Simulation summary

Compound	Symmetry	Method	Result
CsRbIn2Br8	I-4	r2SCAN+rVV10 shifted to the HSE06 gap	ordinary refractive index at 589 nm 1.80; c-axis refractive index at 589 nm 1.79
La3BiO7	Cmcm	r2SCAN shifted to the HSE06 gap	refractive index along the a axis at 589 nm 2.16; index of refraction along b at a wavelength of 589 nm 2.13; c-axis refractive index at 589 nm 2.16